Simulation summary

At the r²SCAN level, MoNbZrN5 [C2/m, no. 12] (non-spin-polarized) shows a mass per unit volume of 5.62 g/cm3 and a cohesive energy per atom of 6.05 eV per atom.
At the r²SCAN level, ZrGaBiO5 [C2/c, no. 15] shows a mass per unit volume of 6.82 g/cm3.
At the r2SCAN+rVV10 level, AlCuCa2 [Fm-3m, no. 225] shows a mass per unit volume of 2.96 g/cm3, a signed distance to the hull of all other phases (positive above) of 176 meV per atom, a cohesive energy per atom of 3.12 eV per atom and a density of states at the Fermi energy of 0.63 per eV per atom.
According to r2SCAN+rVV10, Ag4KRbTe3 [C2/m, no. 12] has a mass per unit volume of 5.98 g/cm3 and a cohesive energy per atom of 2.97 eV per atom.
According to r²SCAN, BiZn3Rh4 [I4/mmm, no. 139] has a mass per unit volume of 11.60 g/cm3, a ⟨dNN⟩ of 2.619 angstrom, a unit-cell edge length a of 4.378 angstrom, a cell length c of 12.20 angstrom and a mean bond length between the Bi site and its 8 nearest neighbours of 2.697 angstrom.
At the GGA-PBEsol level, NbZr3N4 [Pm-3m, no. 221] shows a mass per unit volume of 7.651 g/cm3, a ⟨dNN⟩ of 2.255 angstrom, a unit-cell edge length a of 4.510 angstrom and a mean bond length between the Zr site and its 6 nearest neighbours of 2.255 angstrom.
According to r²SCAN, Al5Rh2 [P6_3/mmc, no. 194] has a mass per unit volume of 5.35 g/cm3, a signed distance to the hull of all other phases (positive above) of -34 meV per atom, a cohesive energy per atom of 4.92 eV per atom and a density of states at the Fermi energy of 0.08 per eV per atom.
According to r²SCAN, ordered Sr0.25Ca0.75O [Pm-3m, no. 221] has a mass per unit volume of 3.84 g/cm3, a signed distance to the hull of all other phases (positive above) of 45 meV per atom and a cohesive energy per atom of 5.54 eV per atom.
At the r²SCAN level, InZr3 [P6_3/mmc, no. 194] shows a mass per unit volume of 7.18 g/cm3, a signed distance to the hull of all other phases (positive above) of 24 meV per atom, a cohesive energy per atom of 5.14 eV per atom and a density of states at the Fermi energy of 0.66 per eV per atom.
According to r²SCAN, NaSi2N3 [P31] has a mass per unit volume of 3.20 g/cm3, a signed distance to the hull of all other phases (positive above) of 36 meV per atom and a cohesive energy per atom of 5.31 eV per atom.
According to GGA-PBEsol, C40 NbSi2 [P6_222, no. 180] has a mass per unit volume of 5.74 g/cm3, a signed distance to the hull of all other phases (positive above) of -231 meV per atom and a density of states at the Fermi energy of 0.38 per eV per atom. Experiment gives NbSi2 (P6222) a density of 5.6 g/cm³ (hexagonal).
According to HSE, Al3Ga4N7 [R3m, no. 160] has a mass per unit volume of 6.144 g/cm3, a ⟨dNN⟩ of 2.059 angstrom, a unit-cell edge length a of 2.923 angstrom, a cell length c of 50.18 angstrom and a mean bond length between the Ga site and its 6 nearest neighbours of 2.088 angstrom.
According to r2SCAN+rVV10, BiCu(CO3)2 [P21/c] has a mass per unit volume of 5.24 g/cm3, a signed distance to the hull of all other phases (positive above) of 46 meV per atom and a cohesive energy per atom of 5.19 eV per atom.
At the r²SCAN level, chalcopyrite AlAgS2 [I-42d, no. 122] shows a mass per unit volume of 3.90 g/cm3, a signed distance to the hull of all other phases (positive above) of -80 meV per atom and a cohesive energy per atom of 4.00 eV per atom. When it is measured, the density is 3.94 g/cm³ (chalcopyrite).
At the r²SCAN level, AlTiZr [P6_3/mmc, no. 194] shows a mass per unit volume of 4.96 g/cm3, a signed distance to the hull of all other phases (positive above) of 35 meV per atom, a cohesive energy per atom of 5.02 eV per atom and a density of states at the Fermi energy of 0.93 per eV per atom.
At the GGA-PBEsol level, Sr2MgSb2 [P-3m1, no. 164] shows a mass per unit volume of 4.388 g/cm3, a ⟨dNN⟩ of 3.196 angstrom, a unit-cell edge length a of 5.347 angstrom, a cell length c of 6.772 angstrom and a mean bond length between the Mg site and its 12 nearest neighbours of 3.526 angstrom.
According to r²SCAN, CoCuAl2 [Cmme] has a mass per unit volume of 6.03 g/cm3, a signed distance to the hull of all other phases (positive above) of 49 meV per atom, a cohesive energy per atom of 4.30 eV per atom and a density of states at the Fermi energy of 0.10 per eV per atom.
At the r²SCAN level, YTi3N5 [Pbam] shows a mass per unit volume of 5.03 g/cm3, a signed distance to the hull of all other phases (positive above) of 74 meV per atom and a cohesive energy per atom of 6.39 eV per atom.
At the r2SCAN+rVV10 level, CsDySb2TeSe4 [Pnma] shows a mass per unit volume of 5.68 g/cm3 and a signed distance to the hull of all other phases (positive above) of 31 meV per atom.
According to r2SCAN+rVV10, Zn0.69Ga0.19Sn0.12O1.22 glass (remark: a learned potential made the glass) has a dens. of 5.71 g/cm3.
According to r2SCAN+rVV10, amorphous As31Si13Se56 (remark: a learned potential made the glass) has a dens. of 3.95 g/cm3.
At the r2SCAN+rVV10 level, CoTe2 [P-3m1, no. 164] shows a mass per unit volume of 7.74 g/cm3, a signed distance to the hull of all other phases (positive above) of 21 meV per atom, a cohesive energy per atom of 3.50 eV per atom and a density of states at the Fermi energy of 0.45 per eV per atom. In the lab, CoTe2 (marcasite, Pnnm) shows a density of 8 g/cm³ (from X-ray cell) and a cohesive energy of 3.1 eV per atom (atomization enthalpy at 298 K, emf cell).
At the r2SCAN+rVV10 level, amorphous Si72Ca17Y11 oxynitride with 59% N (remark: a learned potential made the glass) shows a dens. of 3.18 g/cm3.
According to rVV10, C16H10ZnN4S4 [C2, no. 5] has a mass per unit volume of 1.794 g/cm3, a ⟨dNN⟩ of 1.265 angstrom, a unit-cell edge length a of 22.83 angstrom, a b-axis lattice constant of 4.864 angstrom, a cell length c of 7.951 angstrom and a conventional-cell β of 108.7 deg.